r²SCAN predicts that Mg2ZrSn [P4/mmm] has a lightness (L*) of 75, a redness (a*) of 2, a CIELAB b* of 3 and a metric chroma C*ab of 4.

r2SCAN + SOC predicts that silver indium gallium selenide (Ag3InGa2Se6) [I-4, no. 82] (remark: The undoped crystal's own electrons and holes change the coefficient by 10 μV/K or more up to 10¹⁹ per cm³ at 900 K, and the second set's often at heavier doping and lower temperature too. Those values, of which some even have their sign reversed, hang on the gap, and on giving electrons and holes the same relaxation time. r2SCAN usually makes a gap too narrow. HSE06 gives these bands a gap of 1.21 eV) has a Seebeck coefficient along a at zero doping and T = 600 K of -462 uV/K, a Seebeck coefficient along a at zero doping and T = 900 K of -321 uV/K, a Seebeck coefficient Sc of the undoped material at 600 K of -457 uV/K and a Seebeck coefficient Sc of the undoped material at 900 K of -337 uV/K.

HSE06 gives Bi2SnTe4 [R-3m] (remark: without spin-orbit coupling) a computed Eg of 0.8 eV.

WC predicts that the Ti-Cd compound Ti2Cd [C2/m, no. 12] (remark: doubtful: the average over energy may be far from the value at the Fermi level itself, and can even change the other way) has a mean density of states in a window of roughly ±0.4 eV centred on EF of 0.783 states/eV per atom.

DD-RSH-CAM with spin-orbit coupling predicts that In3GaO6 [R-3] has an offset of the lowest direct gap above the band gap calculated with DD-RSH-CAM of 0.09 eV.

HSE06 gives K2NdIO6 [Fm-3m] (remark: 4f levels left out) a computed minimum direct band gap of 4.26 eV, a computed Eg (with SOC) of 4.23 eV and a computed minimum vertical band gap in the presence of SOC of 4.26 eV.

HSE12s gives zirconium vanadium nitride (ZrV2N) [P4/nmm, no. 129] a mean density of states in a window of roughly ±0.2 eV centred on EF of 0.664 states/eV per atom.

SevenNet-l3i5 (machine-learned potential) predicts that AlGa2PSb2 [I-4m2, no. 119] has a lowest optical-branch frequency at the BZ center (negative for an imaginary mode) of 68.49 cm^-1.

r²SCAN predicts that Pd2Zn3 [R-3m] has a real part of the relative permittivity at 633 nm of -11 and an imaginary part of the dielectric constant at a wavelength of 633 nm of 14.

r2SCAN+rVV10 shifted to the HSE06 gap predicts that potassium hexabromostannate [P2_1/c, no. 14] has a direct absorption edge (α = 1 μm⁻¹) of 3.06 eV, a computed blueshift of the absorption onset from the bandgap of 0.24 eV, a direct absorption edge (α = 10 μm⁻¹) of 3.39 eV, an optical absorption coefficient for vertical transitions at a wavelength of 589 nm of 0.00 per μm and an ideal PCE at 0.5 μm absorber thickness (direct transitions only) of 3.8 %.

r2SCAN+rVV10 with dielectric-dependent hybrid r2SCAN band edges gives a tetragonal MgSiAs2 (110)/tetragonal ZnGeAs2 (110) heterostructure (remark: not checked against measurements) a valence band lineup (MgSiAs2 measured from ZnGeAs2) of -0.69 eV and a conduction band lineup (MgSiAs2 measured from ZnGeAs2) of 0.31 eV.

r²SCAN predicts that potassium nickel iron oxide (K5Ni4Fe2O16) [P-3m1, no. 164] has a formation energy of -1.3 eV atom⁻¹.